At the r²SCAN+rVV10 level, F-43m AlP(110) on Fm-3m Rb2S(110) shows a work of interfacial separation of 0.860 J m⁻², a smallest cross-interface atomic separation of 2.26 angstrom and an interface dipole potential step ΔV of 3.14 eV.
At the HSE06 level, Cd(Al) (13-fold site) in Al16 Ir7 Ti6 (space group #225) (substituted fraction x = 1/16) (remark: doubtful) shows a near-Fermi-level density of states (DOS, window half-width ≈ 0.4 eV) of 0.452 states/eV per atom.
At the r²SCAN with HSE06 band edges level, YH2 on AlGaN2(0001) (remark: this method failed its lab check) shows a Schottky barrier to the conduction band of 1.57 eV and a Schottky barrier to the valence band of 2.61 eV.
At the r2SCAN level, Ca2 O8 Se3 (space group #2) shows a ΔEf of -1.76 eV per atom.
At the vdW-DF2 level, Au1 Cu3 In2 Ir2 Sc8 (space group #6) shows a computed bandgap of 0.00 eV.
At the HSE06 level, Li(i) in a-Sc2O3 (mean value for the sites sampled) (remark: this method failed its lab check; a learned potential made the glass; the carrier often lies away from the defect) shows a transition level ε(0/+) measured from the VBM of 4.95 eV and a transition level ε(0/+) measured down from the CBM of 0.54 eV.
At the HSE06+SOC level, Ga1 N5 Sr6 (space group #193) shows a S (undoped, 900 K) of -636 μV/K.
At the rev-vdW-DF2 level, Nb1 O3 (space group #11) shows an atomic volume of 10.3 Å³/atom.
According to r²SCAN+SOC, Na4CuAgAs2 (space group C2/m) has a spin splitting of the valence band of 0.00 meV, a spin-splitting parameter α of the valence band of 0.00 eV Å, a spin splitting of the conduction band of 0.00 meV and a SOC-induced spin-splitting parameter α (conduction band) of 0.00 eV Å.
According to r²SCAN+rVV10, Fd-3m MgCu2(110) on I-42d AgAlTe2(101) (remark: this method failed a lab check: work of separation) has a work of interfacial separation of 1.58 J m⁻².
According to PBEsol, Al4P3As (space group R-3m) has a lowest optical-branch frequency at the BZ center (negative for an imaginary mode) of 89.85 cm-1.
At the BEEF-vdW level, brannerite-type MgV2O6 (space group C2/m) (compare: structure) (remark: relaxed again to a c axis 25% longer than its try's) shows a formation energy calculated with the BEEF-vdW functional of -2.500 eV per atom, a BEEF-vdW ensemble spread in E_form of 0.241 eV per atom, a σ(ΔE) relative to the lower-energy polymorph reported in its trial of 8 meV per atom and a fraction of the ensemble placing it below the lower-energy structure in its trial report of 2 %. Experimentally, it has a formation enthalpy of -2.5341 eV/atom (298 K).
According to r2SCAN, In1 Pd5 Te1 (space group #123) has a ΔEf of -0.44 eV per atom.
According to r²SCAN with HSE06 band edges, Li(Mg) in ordered Mg0.25Cd0.75O (space group #215) (remark: further charges may be stable) has a transition level ε(0/+) measured down from the CBM of 1.32 eV, a transition level ε(-/0) measured from the VBM of 0.59 eV and a transition level ε(-/0) measured down from the CBM of 1.24 eV.
At the r²SCAN+rVV10 level, Bi2 Sn1 Sr2 (space group #127) shows a bandwidth of hyperbolic dispersion of 0.00 eV and an average interband dielectric loss factor ε″ over the 800–2500 nm band of 18.
At the r2SCAN level, the (10-10) surface of La3CoAlS7 (space group P63) (ending in S over LaS, from the bulk band edges) shows a CBM depth below vacuum of 4.61 eV.
According to HSE06+D3(BJ), YHBrI (space group R3m) (remark: without LO-TO splitting) has an ω_max(Γ) of 1076 cm-1.
At the r²SCAN+rVV10 level, Ni2 S3 V1 (space group #11) shows a K0 of 44 GPa.
At the r2SCAN level, O5 Sn1 Sr2 Zn1 (space group #36) shows a refractive index na (E ∥ a) of 2.007, a nb of 1.989 and a refractive index nc (E ∥ c) of 1.904.
At the PET-OMat-S (machine-learned potential) level, In3 S2 Se1 Te1 (space group #2) shows a ΔEf of -0.43 eV per atom.
At the r2SCAN level, C5 Si4 Ti1 (space group #44) (remark: without LO-TO splitting) shows an ω_max(Γ) of 865 cm-1.
According to r²SCAN+DMFT at 600 K with a fixed double counting, paramagnetic, Ta6Co6Si (space group P63/mmc) has a gap in the paramagnetic DMFT spectral function of 0.0 eV, an effective mass enhancement from dynamical mean-field theory of 1.20, an electronic specific heat coefficient γ per formula unit from dynamical mean-field theory of 25.9 mJ/(mol K²), a largest DMFT instantaneous on-site magnetic moment (z component) of 1.41 μB and a DMFT long-time local moment along one axis in the paramagnetic state, maximum over sites of 0.10 μB.
At the HSE06 level, ordered Sr0.5Ca1.5As (space group #71) shows an atomic volume of 29.3 Å³/atom.
At the r2SCAN level, Rb2ZrO3 (rubidium zirconate) (space group #63) shows an electron band mass of 0.48 m_0.